First-principles data

Crystal & Space group & Method & Result \\
\hline
Ba$_{3}$Sc$_{4}$O$_{9}$ & R-3 & DFT (r2SCAN) & unit cell volume (hexagonal axes, 48 atoms) 691.2 Å³ \\
HfTiPd$_{4}$Al$_{2}$ & P-6m2 & DFT (r2SCAN) & unit-cell volume 130.4 Å³; number of formula units Z 1 \\
NiAl9 & P-6m2 & EAM (force field) & volume of the unit cell (10 atoms) 163.3 Å³; volume per atom 16.33 Å³ \\
YSc2Al3N6 & P-3m1 & DFT (PBEsol) & conventional cell volume 122.9 Å³; number of atoms in the cell 12 \\